* RbGaH3 (P-1): DFT (r2SCAN) cell volume (Z = 2) 180.5 Å³
* chalcopyrite CdGeAs2 (I-42d): GAM cell volume 441.3 Å³, number of atoms in the cell 16
* Cd4Sn2SiGeO12 (R-3): DFT (PBE) cell volume (hexagonal axes) 683.5 Å³, number of formula units Z 3, volume per atom 11.39 Å³
* Nb2Pd3Pt3 (C222): PET-MAD-S 1.6 (machine-learned potential) cell volume (Z = 2) 248.2 Å³, volume per atom 15.51 Å³
* SmCdSn (I4/mmm): DFT (r2SCAN) cell volume 315.0 Å³, number of formula units Z 4
* SrCaTi2O6 (I-42m): MACE-MPA-0+D3(BJ) (machine-learned potential) cell volume 232.7 Å³, number of formula units Z 2
* ZrTiAs (I4/mmm): DFT (r2SCAN) cell volume 212.4 Å³, number of atoms in the cell 12, volume per atom 17.70 Å³
* TaMo4 (R-3m): DFT (PBE) cell volume (hexagonal axes) 252.1 Å³, number of atoms in the cell 15
* Au3Hg4 (I4/mmm): PET-OMat-S (machine-learned potential) cell volume 303.8 Å³, number of formula units Z 2
* SiF4 (I-43m): vdW-DF2 cell volume (10 atoms) 153.0 Å³, volume per atom 15.30 Å³
* MgSrNF (R3m): hybrid DFT (HSE06) (remark: doubtful: two programs disagree under PBEsol) cell volume (hexagonal axes, 12 atoms) 226.0 Å³
* YAl2InN4 (Cmmm): PET-OMat-S (machine-learned potential) cell volume 185.0 Å³, number of atoms in the cell 16
* Ru2CoSn (Fm-3m): DFT (r2SCAN) cell volume (Z = 4) 236.6 Å³
* K3MoS3 (C2/m): r2SCAN+rVV10 cell volume 782.6 Å³, number of formula units Z 4
* Cs3TiF6 (I4/mmm): DFT (LDA) cell volume 394.3 Å³, number of formula units Z 2, volume per atom 19.72 Å³
* TaNb4N5 (R-3m): PET-OMAD-S (machine-learned potential) cell volume (hexagonal axes) 314.9 Å³, number of formula units Z 3